First-principles data

CrFePd₈Au₂ intermetallic in Fmmm by PBEsol (remark: not the ground state) → net magnetic moment 6.72 μB/formula unit
niobium vanadium cobalt antimonide NbVCo₂Sb₂ in P4̄m2 by optB86b-vdW (remark: another spin order may be lower) → total spin moment 2.00 μB/formula unit
LuBiS₂I₂ in Pmmn by r2SCAN+D4 → magnetic moment per formula unit 0.00 μB
Pd₁₆BBi₇ in P1 by r²SCAN → total magnetic moment 0.00 μB per formula unit
β-cobalt monoaluminide by HSEsol (remark: in its own antiferromagnetic order) → total magnetic moment per formula unit 0.00 μB
Pb2ThSi2O8 in C2/m by r2SCAN+rVV10 → magnetic moment 0.00 μB/formula unit
Mn₂ReAl₅ intermetallic in Amm2 by HSE06 (remark: another spin order may be lower) → magnetic moment 6.61 μB/formula unit
rhombohedral BiAlO3 in R3c by HSE06 → net magnetic moment per formula unit 0.00 μB